Simulation summary

formula & space group & method & remark & lowest direct exciton energy (G0W0+BSE) [eV] \\
\hline
Sn23O44 & P2/m & G0W0 with the Wannier-Mott model (from r²SCAN) & with the binding by the Wannier-Mott model & 3.06 \\